We ran r2SCAN meta-GGA on NaCdVF<sub>6</sub> (P-31c, trigonal) (remark: another spin order may be lower) and found that its magnetic moment is 2.00 μB per formula unit.
When LaNiZnGe<sub>2</sub> (I4mm, tetragonal) is calculated with r2SCAN meta-GGA, the magnetic moment is 0.00 μB/formula unit.
We ran r2SCAN+rVV10 on (H<sub>3</sub>O)<sub>2</sub>TiF<sub>6</sub> (P4<sub>1</sub>2<sub>1</sub>2, tetragonal) and found that its magnetic moment per formula unit is 0.00 μB.
We ran r2SCAN meta-GGA on CoNi (Pmma, orthorhombic) and found that its total spin moment is 2.6 μB per formula unit.
When Cs<sub>2</sub>CrI<sub>4</sub> (P4/mmm, tetragonal) is calculated with r2SCAN meta-GGA, the net magnetic moment is 0.00 μB/formula unit.
We ran r2SCAN+rVV10 on Ba4In2Te2S5 (P4/mbm) and found that its total spin moment is 0.00 μB/formula unit.
We ran r2SCAN meta-GGA on Fe<sub>6</sub>RhPt<sub>5</sub> (Immm, orthorhombic) and found that its net magnetic moment is 21.87 μB per formula unit.
We ran r2SCAN meta-GGA on Li<sub>2</sub>BaY<sub>4</sub>Te<sub>6</sub> (P3m1, trigonal) and found that its net magnetic moment is 0.00 μB per formula unit.
We ran r2SCAN meta-GGA on NaSrHg<sub>2</sub> (P4/nmm, tetragonal) and found that its net moment is 0.00 μB/formula unit.
When triclinic Mn<sub>4</sub>Al<sub>11</sub> is calculated with r2SCAN meta-GGA, the total spin moment per formula unit is 2.17 μB.
When LiCrPBr (P3m1, trigonal) is calculated with rSCAN (remark: another spin order may be lower), the magnetic moment is 3.0 μB/formula unit.
We ran DFT (PBE) on RbNdTe₂ (P6₃/mmc) (remark: 4f moments left out) and found that its total magnetic moment is 0.00 μB per formula unit.
We ran r2SCAN+rVV10 on ZrBr<sub>2</sub> (zirconium(II) bromide) (Pmn2<sub>1</sub>, orthorhombic) and found that its net moment is 0.00 μB/formula unit.
We ran r2SCAN meta-GGA on Re3Fe3AlGa (Fmmm) (remark: another spin order may be lower) and found that its net moment per formula unit is 8.01 μB.
We ran DFT (PBE) on MnCuAl4 (I422) (remark: another spin order may be lower) and found that its net moment per formula unit is 1.13 μB.
We ran r2SCAN meta-GGA on Er<sub>4</sub>BSe<sub>3</sub> (Cmmm, orthorhombic) (remark: 4f moments left out) and found that its magnetic moment is 0.00 μB per formula unit.
We ran r2SCAN+D4 on Sc2SeS2 (C2/m) and found that its magnetic moment is 0.00 μB per formula unit.
When Na<sub>2</sub>Ho<sub>2</sub>SnGe<sub>3</sub>Te<sub>8</sub> (Pm, monoclinic) is calculated with r2SCAN+rVV10 (remark: 4f moments left out), the net magnetic moment is 0.00 μB per formula unit.
When Fe<sub>3</sub>Al<sub>2</sub>Sn (P-3m1, trigonal) is calculated with DFT (PBEsol) (remark: another spin order may be lower), the net moment is 1.06 μB/formula unit.
When SrCaCuO2I2 (I4mm) is calculated with r2SCAN+U+rVV10, the total spin moment is 0.00 μB per formula unit.
When Hg<sub>3</sub>MnBr<sub>8</sub> (R-3m, rhombohedral) is calculated with r2SCAN+U+rVV10, the magnetic moment is 0.00 μB/formula unit.
When Tl<sub>2</sub>Te (thallous telluride) (P-3m1, trigonal) is calculated with HSE06+D3, the total magnetic moment per formula unit is 0.00 μB.
When HfTiCr<sub>2</sub>N<sub>4</sub> (P2/m, monoclinic) is calculated with DFT (PBEsol) (remark: another spin order may be lower), the magnetic moment is 4.08 μB per formula unit.
We ran DFT (PBEsol) on Rh5PtNi4 (P3m1) (remark: another spin order may be lower) and found that its total spin moment is 4.05 μB/formula unit.
We ran r2SCAN meta-GGA on LiYRuRh<sub>3</sub> (P6<sub>3</sub>mc, hexagonal) and found that its total magnetic moment per formula unit is 1.04 μB.
We ran r2SCAN meta-GGA on TaFePt<sub>6</sub> (P4/mmm, tetragonal) and found that its total magnetic moment is 0.00 μB per formula unit.
When Mg<sub>2</sub>Cu<sub>2</sub>HfSiO<sub>8</sub> (C2/m, monoclinic) is calculated with r2SCAN meta-GGA (remark: another spin order may be lower), the magnetic moment per formula unit is 2.00 μB.
When MnCo<sub>2</sub>CuN (P4/mmm, tetragonal) is calculated with DFT-LDA, the magnetic moment is 3.13 μB per formula unit.
When BaAg3Sb2 (P-3m1) is calculated with r2SCAN meta-GGA, the magnetic moment is 0.00 μB/formula unit.
We ran DFT (PBEsol) on Fe<sub>2</sub>RuAl<sub>3</sub> (P4/mmm, tetragonal) (remark: doubtful: it relaxed to a cell whose proportions differ from the given one's by over 8%; other calculations of this phase find no net moment) and found that its net moment is 1.57 μB/formula unit.
When Bi7GaGe8Te20 (P3m1) is calculated with DFT-LDA, the net magnetic moment is 0.00 μB per formula unit.
When Mn2O3 (Pbca) is calculated with DFT (PBEsol) (remark: in its own antiferromagnetic order), the magnetic moment is 0.00 μB per formula unit.